DFT results

1. GaGeBr3 (Cmcm, No. 63): r2SCAN+rVV10 average volume per atom 28 Å3/atom
2. BaZnSe2 (Pmc21, No. 26): r2SCAN+rVV10 average volume per atom 29 Å3/atom